DFT results

When half-Heusler YNiBi is calculated with r²SCAN, the C_V,m at 50 K is 27.6 J/(mol K), the C_V,m at 100 K is 54.9 J/(mol K), the C_V,m at 200 K is 69.0 J/(mol K), the C_V,m at 298 K is 72.0 J/(mol K), the C_V,m at 600 K is 74.1 J/(mol K) and the C_V,m at 1000 K is 74.7 J/(mol K).
We ran r2SCAN+rVV10 on GeSi2Se6 in C2/c and found that its C_V,m at 50 K is 78.3 J/(mol K), its C_V,m at 100 K is 133.2 J/(mol K), its C_V,m at 200 K is 184.5 J/(mol K), its C_V,m at 298 K is 203.4 J/(mol K), its C_V,m at 600 K is 218.7 J/(mol K) and its C_V,m at 1000 K is 222.3 J/(mol K).
We ran r²SCAN on KNa2BN2 in I4/mmm and found that its C_V,m at 50 K is 26.4 J/(mol K), its C_V,m at 100 K is 65.4 J/(mol K), its C_V,m at 200 K is 102.0 J/(mol K), its C_V,m at 298 K is 117.0 J/(mol K), its C_V,m at 600 K is 135.6 J/(mol K) and its C_V,m at 1000 K is 143.4 J/(mol K).
We ran r2SCAN+rVV10 on cotunnite-type SnCl2 in Pnma and found that its C_V,m at 50 K is 34.2 J/(mol K), its C_V,m at 100 K is 57.0 J/(mol K), its C_V,m at 200 K is 69.3 J/(mol K), its C_V,m at 298 K is 72.3 J/(mol K), its C_V,m at 600 K is 74.1 J/(mol K) and its C_V,m at 1000 K is 74.7 J/(mol K). Experiment gives it a heat capacity of 79.3 J/(mol K) (298 K).
We ran r²SCAN on Ca₂RhSnO₆ (calcium rhodium tin oxide) in P2₁/c and found that its C_V,m at 50 K is 22 J/(mol K), its C_V,m at 100 K is 77 J/(mol K), its C_V,m at 200 K is 157 J/(mol K), its C_V,m at 298 K is 197 J/(mol K), its C_V,m at 600 K is 234 J/(mol K) and its C_V,m at 1000 K is 244 J/(mol K).
When V3Sn in Pm-3n is calculated with r²SCAN, the C_V,m at 50 K is 17.2 J/(mol K), the C_V,m at 100 K is 53.6 J/(mol K), the C_V,m at 200 K is 84.0 J/(mol K), the C_V,m at 298 K is 92.0 J/(mol K), the C_V,m at 600 K is 98.0 J/(mol K) and the C_V,m at 1000 K is 99.2 J/(mol K).
When HgCd₂S₃ (mercury cadmium sulfide) in Cmc2₁ is calculated with r2SCAN+rVV10, the C_V,m at 50 K is 57.6 J/(mol K), the C_V,m at 100 K is 93.6 J/(mol K), the C_V,m at 200 K is 128.4 J/(mol K), the C_V,m at 298 K is 139.2 J/(mol K), the C_V,m at 600 K is 147.0 J/(mol K) and the C_V,m at 1000 K is 148.8 J/(mol K).
When CaCrF₅ (calcium chromium fluoride) in C2/c is calculated with r2SCAN+U, the C_V,m at 50 K is 26.6 J/(mol K), the C_V,m at 100 K is 69.3 J/(mol K), the C_V,m at 200 K is 121.1 J/(mol K), the C_V,m at 298 K is 144.2 J/(mol K), the C_V,m at 600 K is 165.9 J/(mol K) and the C_V,m at 1000 K is 171.5 J/(mol K).
We ran r2SCAN+rVV10 on Mn₂VSe₆ (manganese vanadium selenide) in C2/m and found that its C_V,m at 50 K is 66.6 J/(mol K), its C_V,m at 100 K is 145.8 J/(mol K), its C_V,m at 200 K is 198.0 J/(mol K), its C_V,m at 298 K is 212.4 J/(mol K), its C_V,m at 600 K is 221.4 J/(mol K) and its C_V,m at 1000 K is 223.2 J/(mol K).
When L10 TiGa in P4/mmm is calculated with r²SCAN, the C_V,m at 50 K is 9.2 J/(mol K), the C_V,m at 100 K is 27.4 J/(mol K), the C_V,m at 200 K is 42.0 J/(mol K), the C_V,m at 298 K is 46.0 J/(mol K), the C_V,m at 600 K is 48.8 J/(mol K) and the C_V,m at 1000 K is 49.6 J/(mol K).
When Fe₂HfGe (iron hafnium germanide) in Fm-3m is calculated with r²SCAN, the C_V,m at 50 K is 14.8 J/(mol K), the C_V,m at 100 K is 50.8 J/(mol K), the C_V,m at 200 K is 82.4 J/(mol K), the C_V,m at 298 K is 91.2 J/(mol K), the C_V,m at 600 K is 97.6 J/(mol K) and the C_V,m at 1000 K is 98.8 J/(mol K).
We ran r2SCAN+U on brownmillerite-type Sr₂Fe₂O₅ in Ima2 and found that its C_V,m at 50 K is 31.5 J/(mol K), its C_V,m at 100 K is 85.5 J/(mol K), its C_V,m at 200 K is 153.0 J/(mol K), its C_V,m at 298 K is 183.6 J/(mol K), its C_V,m at 600 K is 212.4 J/(mol K) and its C_V,m at 1000 K is 219.6 J/(mol K).
We ran r²SCAN on SrRuF₆ (strontium ruthenium fluoride) in P-1 and found that its C_V,m at 50 K is 40.8 J/(mol K), its C_V,m at 100 K is 90.4 J/(mol K), its C_V,m at 200 K is 142.4 J/(mol K), its C_V,m at 298 K is 166.4 J/(mol K), its C_V,m at 600 K is 189.6 J/(mol K) and its C_V,m at 1000 K is 196.0 J/(mol K).
When BaAl₂P₂ (barium aluminum phosphide) in P2₁/c is calculated with r²SCAN, the C_V,m at 50 K is 28.0 J/(mol K), the C_V,m at 100 K is 61.0 J/(mol K), the C_V,m at 200 K is 97.5 J/(mol K), the C_V,m at 298 K is 110.5 J/(mol K), the C_V,m at 600 K is 121.0 J/(mol K) and the C_V,m at 1000 K is 123.5 J/(mol K).
When BaAgAuSiTe₄ in C2 is calculated with r2SCAN+rVV10, the C_V,m at 50 K is 112.0 J/(mol K), the C_V,m at 100 K is 156.0 J/(mol K), the C_V,m at 200 K is 183.2 J/(mol K), the C_V,m at 298 K is 191.2 J/(mol K), the C_V,m at 600 K is 197.6 J/(mol K) and the C_V,m at 1000 K is 198.4 J/(mol K).
When Mg₂TaVO₆ (magnesium tantalum vanadium oxide) in R3 is calculated with r2SCAN+U, the C_V,m at 50 K is 16 J/(mol K), the C_V,m at 100 K is 61 J/(mol K), the C_V,m at 200 K is 144 J/(mol K), the C_V,m at 298 K is 187 J/(mol K), the C_V,m at 600 K is 230 J/(mol K) and the C_V,m at 1000 K is 242 J/(mol K).
We ran r²SCAN on RbPd₂O₃ (rubidium palladium oxide) in R-3m and found that its C_V,m at 50 K is 29.4 J/(mol K), its C_V,m at 100 K is 57.0 J/(mol K), its C_V,m at 200 K is 97.2 J/(mol K), its C_V,m at 298 K is 119.4 J/(mol K), its C_V,m at 600 K is 140.4 J/(mol K) and its C_V,m at 1000 K is 146.4 J/(mol K).
We ran r2SCAN+rVV10 on RbCuBr₃ (rubidium copper bromide) in I4/mmm and found that its C_V,m at 50 K is 75.5 J/(mol K), its C_V,m at 100 K is 104.5 J/(mol K), its C_V,m at 200 K is 118.5 J/(mol K), its C_V,m at 298 K is 121.5 J/(mol K), its C_V,m at 600 K is 124.0 J/(mol K) and its C_V,m at 1000 K is 124.5 J/(mol K).
We ran r²SCAN on sodalite-type Mg₄P₆N₁₂S and found that its C_V,m at 50 K is 21 J/(mol K), its C_V,m at 100 K is 94 J/(mol K), its C_V,m at 200 K is 235 J/(mol K), its C_V,m at 298 K is 334 J/(mol K), its C_V,m at 600 K is 478 J/(mol K) and its C_V,m at 1000 K is 536 J/(mol K).
We ran r2SCAN+U on murdochite-type Mg₆MnO₈ and found that its C_V,m at 50 K is 9 J/(mol K), its C_V,m at 100 K is 60 J/(mol K), its C_V,m at 200 K is 194 J/(mol K), its C_V,m at 298 K is 270 J/(mol K), its C_V,m at 600 K is 344 J/(mol K) and its C_V,m at 1000 K is 363 J/(mol K).
When L12 TaIr₃ in Pm-3m is calculated with r²SCAN, the C_V,m at 50 K is 29.2 J/(mol K), the C_V,m at 100 K is 69.6 J/(mol K), the C_V,m at 200 K is 90.8 J/(mol K), the C_V,m at 298 K is 95.6 J/(mol K), the C_V,m at 600 K is 98.8 J/(mol K) and the C_V,m at 1000 K is 99.2 J/(mol K).
When NaCuC₂ (sodium copper carbide) in P4/mmm is calculated with r²SCAN, the C_V,m at 50 K is 23.6 J/(mol K), the C_V,m at 100 K is 44.0 J/(mol K), the C_V,m at 200 K is 67.6 J/(mol K), the C_V,m at 298 K is 78.0 J/(mol K), the C_V,m at 600 K is 89.2 J/(mol K) and the C_V,m at 1000 K is 94.4 J/(mol K).
We ran r2SCAN+U on MgFeSn₂O₆ (magnesium iron tin oxide) in P1 and found that its C_V,m at 50 K is 21 J/(mol K), its C_V,m at 100 K is 68 J/(mol K), its C_V,m at 200 K is 148 J/(mol K), its C_V,m at 298 K is 190 J/(mol K), its C_V,m at 600 K is 232 J/(mol K) and its C_V,m at 1000 K is 243 J/(mol K).
When CsZr₂(PO₄)₃ (cesium zirconium phosphate) in R-3c is calculated with r²SCAN, the C_V,m at 50 K is 59 J/(mol K), the C_V,m at 100 K is 137 J/(mol K), the C_V,m at 200 K is 239 J/(mol K), the C_V,m at 298 K is 301 J/(mol K), the C_V,m at 600 K is 391 J/(mol K) and the C_V,m at 1000 K is 425 J/(mol K).